Task: estimate the DFT-r2SCAN result for MgInAlO4 (space group P4122).
Answer: total magnetic moment 0.00 μB per formula unit

Q: What does DFT-r2SCAN give for PbMgGe2O6 (space group C2/c)?
A: The total magnetic moment is 0.00 μB per formula unit.

Task: estimate the DFT-PBE result for Ba₃ZrTe₅ (space group P6₃/mcm, #193).
Answer: total magnetic moment 0.00 μB per formula unit

Task: estimate the r2SCAN+U result for Zn₃CoFe₈O₁₆ (space group P4̄m2, #115).
Answer: total magnetic moment 0.00 μB per formula unit

Q: What does DFT (LDA) give for HfVS₄ (space group P6̄m2, #187) (remark: another spin order may be lower)?
A: The total magnetic moment is 0.63 μB per formula unit.

Task: estimate the r2SCAN+rVV10 result for CdGaSbSe (space group R3m, #160).
Answer: total magnetic moment 0.00 μB per formula unit

Task: estimate the DFT-r2SCAN result for Li2CuAuO4 (space group Fmmm).
Answer: total magnetic moment 0.00 μB per formula unit

Task: estimate the DFT-r2SCAN result for MoMnCo2 (space group Fm-3m).
Answer: total magnetic moment 6.74 μB per formula unit

Task: estimate the r2SCAN+rVV10 result for Tl3ScSe3 (space group P21/m).
Answer: total magnetic moment 0.00 μB per formula unit

Q: What does DFT-r2SCAN give for ThCrSe₃ (space group Cmcm, #63) (remark: another spin order may be lower)?
A: The total magnetic moment is 3.78 μB per formula unit.

Q: What does r2SCAN+U give for Na₃LiMn₂O₆ (space group C2/m, #12)?
A: The total magnetic moment is 0.00 μB per formula unit.

Q: What does HSE03 give for Hf₃VS₈ (space group P3̄m1, #164) (remark: another spin order may be lower)?
A: The total magnetic moment is 1.00 μB per formula unit.